Computed values

| compound | symmetry | case | theory | remark | result |
|---|---|---|---|---|---|
| Zr3P | P4_2/n | - | DFT-r2SCAN | - | average volume per atom 19.7 Å³/atom |
| Ga4LiNa3Se6 | C2/m | (131) face | r2SCAN+rVV10 | - | surface ionization potential (IP) 4.88 eV |
| In2Ca3Si3O12 garnet | - | Dy replacing Ca | r2SCAN with HSE06 band edges | further charges may be stable | N_unpaired (excluding 4f, q = +1) 0.00; N_unpaired (excluding 4f, q = 0) 1 |
| Al8Ni4Zr | I4/mmm | - | DFT-r2SCAN | - | average atomic basin volume of zirconium from Bader analysis 15.4 Å³; average atomic basin volume of nickel from Bader analysis 20.8 Å³; average atomic basin volume of aluminum from Bader analysis 10.0 Å³ |
| PtCsF6 | R-3m | -3% uniaxial strain along [1-100], other dimensions held | DFT-PBEsol | - | DOS near EF (about ±0.2 eV) 1.600 states/eV per atom; strain energy 2.784 meV per atom; σ_uniaxial (tensile > 0) -1.148 GPa |
| Zn5Ag5Sr2 | Pmmm | - | DFT-r2SCAN | - | bulk elastic modulus 68 GPa |
| Al3ErC3 | P6_3/mmc | - | DFT-r2SCAN | - | elastic modulus c11 377 GPa; elastic modulus c12 86.8 GPa; elastic modulus c13 69.6 GPa; elastic modulus c33 341 GPa; elastic modulus c44 160 GPa |
| amorphous Fe57B25Nb18 | - | - | DFT-r2SCAN | a learned potential made the glass | harmonic heat capacity at 500 K 0.453 J/g·K; harmonic heat capacity at 600 K 0.462 J/g·K |